Computed values

formula & space group & theory & result \\
\hline
intermetallic Fe2Co & P-3m1, No. 164 & DFT (r2SCAN) & cell volume V 34.39 Å³; number of atoms in the cell 3; volume per atom 11.46 Å³ \\
AgSnF5·H2O & Pc, No. 7 & DFT (r2SCAN) & cell volume V 247.6 Å³; number of atoms in the cell 20 \\
CsCoF6 & C2/m & r²SCAN+U & cell volume V (16 atoms) 275.7 Å³ \\
intermetallic HfSc2Ru2Ga & I4/mmm, No. 139 & PET-OMAD-S (machine-learned potential) & cell volume V (24 atoms) 403.4 Å³ \\